Q: What does PBEsol + spin-orbit coupling give for intermetallic CuInSn in F-43m?
A: The vF,rms is 1.15 ×10⁶ m/s, the logarithmic average phonon frequency ω_log is 11 meV, the Allen–Dynes root-mean-square phonon frequency ω2 is 13 meV, the EPC constant λ × second moment of the phonon energy ⟨ω²⟩ is 64 meV², the λ-weighted median phonon energy is 12 meV and the phonon cutoff energy is 22 meV.